DFT results

With r2SCAN meta-GGA, we obtain for PbCdYb (P-62m, hexagonal) an average Yb vibrational frequency ωav of 67 cm-1, an average Cd vibrational frequency ωav of 84 cm-1 and an average Pb vibrational frequency ωav of 77 cm-1. Calculations on NpCr2Ba3O9 (P-3m1, trigonal) with r2SCAN+U yield a volume of 13.6 Å³ per atom. With r2SCAN+rVV10, we obtain for Y2ScZrSb4 (P2/m) an EF-referenced center of mass of the occupied Sb 5s partial DOS of -9.75 eV, an occupation n_5p per Sb atom of 3.9 and an EF-referenced center of mass of the occupied Sb 5p partial DOS of -2.95 eV. Calculations on MnPbKCl6 (C2/c, monoclinic) with HSE06 hybrid DFT yield a magnitude of the largest Mn magnetic moment within atomic spheres of 3.74 μB. Calculations on a neutral C vacancy in V2GaC (P63/mmc) (C-rich) with r2SCAN meta-GGA yield a formation energy before geometry optimization of 2.53 eV and a net moment change of 0.0 μB. With HSE06 hybrid DFT, we obtain for RaHfP2O8 (C2/m, monoclinic) a computed VBM–CBM gap of 6.73 eV. Calculations on NbCuK2Se4 (Fddd, orthorhombic) (at 300 K) with r2SCAN+rVV10 yield a κph ∥ a of 1.1 W/(m·K), a κph ∥ b of 0.53 W/(m·K) and a κL along c of 0.37 W/(m·K). Calculations on Li2Cs2SiO4 (P-1, triclinic) with r2SCAN shifted to the HSE06 gap yield a zero-frequency electronic refractive index of 1.69, an optical dielectric constant of 2.85, a real refractive index (589 nm) of 1.71, a long-wavelength birefringence of 0.022, a Δn at 589 nm of 0.024 and a νd of 53.